Computed values

According to r2SCAN+U, CsI8PuRb2 (space group P2/m, no. 10) has an orbital-resolved DOS at EF for Pu 6d (eV⁻¹ per Pu atom) of 0.001, an orbital-resolved DOS at EF for Pu 5f (eV⁻¹ per Pu atom) of 2.46 and an orbital-resolved DOS at EF for I 5p (eV⁻¹ per I atom) of 0.11.
According to r2SCAN+rVV10, C10H5F5Fe (space group P21/m, no. 11) has a calculated direct gap Eg^dir of 3.23 eV.